DFT results

formula & space group & theory & net magnetization [μB per atom] \\
\hline
WVN2 & #57 & r2SCAN & 0.0 \\